First-principles data

With r2SCAN, we obtain for Na5Co2S4Br (I4mm) (at 300 K) a lattice thermal conductivity within one 100 nm grain (a) of 0.95 W/(m K), a lattice thermal conductivity within one 100 nm grain (b) of 0.95 W/(m K) and a lattice thermal conductivity within one 100 nm grain (c) of 1.7 W/(m K).
Calculations on SmCrS3 (Pnma) (at 300 K) with r2SCAN yield a lattice thermal conductivity within one 100 nm grain (a) of 1.8 W/(m K), a lattice thermal conductivity within one 100 nm grain (b) of 5.2 W/(m K) and a lattice thermal conductivity within one 100 nm grain (c) of 2.1 W/(m K).
With r2SCAN+rVV10, we obtain for As4 Mg1 Sn2 Zn1 (I-4) (calculated at 600 K) a lattice thermal conductivity within one 100 nm grain (a) of 2.9 W/(m K), a lattice thermal conductivity within one 100 nm grain (b) of 2.9 W/(m K) and a lattice thermal conductivity within one 100 nm grain (c) of 2.9 W/(m K).
Calculations on SrPdPt2O6 (Cmmm) (at 300 K) with r2SCAN yield a lattice thermal conductivity within one 100 nm grain (a) of 15 W/(m K), a lattice thermal conductivity within one 100 nm grain (b) of 12 W/(m K) and a lattice thermal conductivity within one 100 nm grain (c) of 24 W/(m K).
With r2SCAN, we obtain for Hf3Ni4Sb2As2 (I-42m) (at 300 K) a lattice thermal conductivity within one 100 nm grain (a) of 3.9 W/(m K), a lattice thermal conductivity within one 100 nm grain (b) of 3.9 W/(m K) and a lattice thermal conductivity within one 100 nm grain (c) of 3.4 W/(m K).
Calculations on F5 K1 Na1 Nb1 O1 (Pna21) (calculated at 300 K) with r2SCAN yield a lattice thermal conductivity within one 100 nm grain (a) of 0.83 W/(m K), a lattice thermal conductivity within one 100 nm grain (b) of 0.77 W/(m K) and a lattice thermal conductivity within one 100 nm grain (c) of 0.82 W/(m K).
With r2SCAN, we obtain for β-ZnB4O7 (calculated at 300 K) a lattice thermal conductivity within one 100 nm grain (a) of 10 W/(m K), a lattice thermal conductivity within one 100 nm grain (b) of 10 W/(m K) and a lattice thermal conductivity within one 100 nm grain (c) of 13 W/(m K).
With r2SCAN+rVV10, we obtain for As2 Ba1 Mg1 Sr1 (Cmc21) (calculated at 600 K) a lattice thermal conductivity within one 100 nm grain (a) of 1.1 W/(m K), a lattice thermal conductivity within one 100 nm grain (b) of 0.56 W/(m K) and a lattice thermal conductivity within one 100 nm grain (c) of 0.89 W/(m K).
Calculations on O6 Pd1 Se2 Sr1 (C2/c) (calculated at 600 K) with r2SCAN yield a lattice thermal conductivity within one 100 nm grain (a) of 0.82 W/(m K), a lattice thermal conductivity within one 100 nm grain (b) of 1.7 W/(m K) and a lattice thermal conductivity within one 100 nm grain (c) of 1.2 W/(m K).
Calculations on Cr2 S3 Se1 (P3m1) (calculated at 600 K) with r2SCAN+rVV10 yield a lattice thermal conductivity within one 100 nm grain (a) of 17 W/(m K), a lattice thermal conductivity within one 100 nm grain (b) of 17 W/(m K) and a lattice thermal conductivity within one 100 nm grain (c) of 0.33 W/(m K).
Calculations on Nb1 O6 Ta1 Zn1 (P21212) (calculated at 600 K) with r2SCAN yield a lattice thermal conductivity within one 100 nm grain (a) of 2.6 W/(m K), a lattice thermal conductivity within one 100 nm grain (b) of 1.8 W/(m K) and a lattice thermal conductivity within one 100 nm grain (c) of 1.8 W/(m K).
Calculations on KBa4Sb3O (I4/mcm) (at 300 K) with r2SCAN+rVV10 yield a lattice thermal conductivity within one 100 nm grain (a) of 0.94 W/(m K), a lattice thermal conductivity within one 100 nm grain (b) of 0.94 W/(m K) and a lattice thermal conductivity within one 100 nm grain (c) of 1.1 W/(m K).